Simulation summary

Formula; Space group; Functional; Result
Ga2Sb4O8S; P-421c, No. 114; r2SCAN+rVV10; volume of the conventional unit cell (30 atoms) 434.4 Å³
Bi3CuGe6O18; P1, No. 1; r2SCAN; conventional cell volume (Z = 1) 415.5 Å³
Ba2GaAl3; Pmm2; r2SCAN; "cell volume V 183.9 Å³; number of atoms in the cell 6"
La10CuAu; I4/mmm, No. 139; PBEsol; conventional cell volume (Z = 2) 730.9 Å³